Formula, Space group, Case, Theory, Remark, E_form [eV per atom]
SrCaGe2N2, P2_1/m, 2/2 SL, vdW-DF3-opt1, -, -0.81
LuAg4Sc3S8, P3m1, -, r²SCAN, -, -1.44
La5P4O, I4, -, r²SCAN+rVV10, -, -2.03
silicon, Cmcm, -, r²SCAN, -, 0.13
Sr2MgAg, Amm2, -, r²SCAN, -, -0.14
Mn3AgAs, P-4m2, -, r²SCAN, -, 0.14
HfRhCuZn, F-43m, -, SOGGA, doubtful: it includes the strain energy of another functional's geometry, -0.41
LaPd4Si12, Im-3, -, r²SCAN, -, -0.24
AgTiF7, P2/c, -, r²SCAN+rVV10, -, -2.50
Ta3W6NbMo2, Immm, -, r²SCAN+D3(BJ)-ATM+SOC, -, -0.10
BaAgSb, P6_3/mmc, -, mBEEF, -, -0.94
CaMg2Bi2, P-3m1, -, "r²SCAN, corrected for spin-orbit coupling", -, -0.67
La2Rh4FeNiB2, I4/mmm, -, GGA-PBEsol, -, -0.50
LiCuO2, Cmcm, -, r²SCAN, -, -1.25
InNb3N4, Pm-3m, -, r²SCAN, -, -0.58
WMn3B4, Pm, -, r²SCAN, -, -0.44
Cu3(TeO3)2F2, C2/m, -, r²SCAN+U+rVV10, -, -1.16
MnFe2Co3, P4/mmm, -, GGA-PBEsol, -, 0.01
Sr2YAgSe4, P2/m, -, r²SCAN+rVV10, -, -1.84
Li2Y2FeS5, P2_1/m, -, r²SCAN, -, -1.77
Y8Si3AsTe4, R-3m, -, r²SCAN+rVV10, -, -1.45
NbNi3P2, Pm, -, r²SCAN, -, -0.69
Nb5Ru, P4/mmm, -, HSE, -, -0.19
Hf4Zr3N, Pm, -, r²SCAN, -, -0.51
Mg6NiAg5, Immm, -, r²SCAN, -, -0.17
Ti4Mn3Fe, P4/mmm, -, r²SCAN, -, -0.15
Y2Ge, Pmma, -, r²SCAN, -, -0.79
Na4Pu3WN8, C2/m, -, r²SCAN, -, -0.87
Nb2V4W5, P-1, -, r²SCAN, -, -0.03
Ta2Nb3W, Cmmm, -, PET-OMAD-S (machine-learned potential), -, -0.01
Sr2ZnSbO6, P2_1/c, -, r²SCAN, -, -2.17
Y3Co2Sn3, Cmcm, -, r²SCAN, -, -0.56